## At2Cs2ORb2 (space group I4/mmm)
HSE06 results
unit cell volume (14 atoms): 645.1 Å³

## SnSrZr2O6 (space group Cmmm)
PBEsol results
unit cell volume (20 atoms): 274.6 Å³

## ScNi8In3 (space group P3m1)
r2SCAN results
unit cell volume: 161.6 Å³
number of atoms in the cell: 12

## Au6CuSn12 (space group R-3)
SevenNet-l3i5 (machine-learned potential) results
unit cell volume (hexagonal axes, 57 atoms): 1521 Å³